First-principles data

Ti2RhPd intermetallic (#123) by r²SCAN → largest spin moment within a sphere 0.50 μB
Ag4CaSb2 (R-3m) by PET-OMAD-S (machine-learned potential) → formation energy -0.29 eV/atom
Co2RuNiCu3 intermetallic (#42), I4mm ordered phase, 0% dissimilar pairs by GGA-PBEsol → density of states within about 0.4 eV of the Fermi level 0.942 states/eV per atom, spin polarisation near the Fermi level -30.69 %, largest spin moment on one atom 1.573 μB, energy relative to the Amm2 order -23.90 meV/atom
manganese chromium vanadium selenide Mn2CrVSe6 (#146) by r²SCAN → electrons per atom (filled shells, Se 4p) 4.7, band centre from the Fermi level (filled shells, Se 4p) -3.18 eV
K2BaMo2O8 (R-3m) by r²SCAN → bulk modulus 40 GPa
BiMnInO6 (P-31c) by r2SCAN+U → rms displacement at 298 K (O, c) 0.081 Å, rms displacement at 298 K (O, perpendicular to c) 0.075 Å
ferrous pseudobrookite (FeTi2O5) by r²SCAN → density 4.20 g/cm³, energy above competing phases 17 meV/atom, cohesive energy 6.37 eV/atom
tin selenide Sn2Se3 (#62), (100) surface, Sn (out of SnSe) termination above Se (out of SnSe), Se, Sn (out of SnSe), Se (out of SnSe) and SnSe by r2SCAN+rVV10 → surface energy 0.32 J/m2